- ordered Ta₀.₅Nb₀.₅S₄ (#89): r²SCAN cell volume V (10 atoms) 188.5 Å³, volume per atom 18.85 Å³
- Fe3AsO4F3 (R3): PBE+U cell volume (hexagonal axes) 577.8 Å³, number of formula units Z 3, volume per atom 17.51 Å³